Computed values

With DFT-r2SCAN, we obtain for W₃SnO₉ [#191] a volume of the conventional unit cell of 180.0 Å³, a number of formula units Z of 1 and a volume per atom of 13.85 Å³. With SCAN+rVV10, we obtain for tetrachloromethane (CCl₄) [#121] a volume of the unit cell of 243.2 Å³, a number of formula units Z of 2 and a volume per atom of 24.32 Å³. With PET-OMat-S (machine-learned potential), we obtain for tellurium (Te) [#123] a cell volume V (1 atom) of 32.85 Å³. Calculations on AlIn₇As₈ [#216] with PET-MAD-S 1.6+D3(BJ) (machine-learned potential) yield a unit cell volume of 1744 Å³ and a number of formula units Z of 4.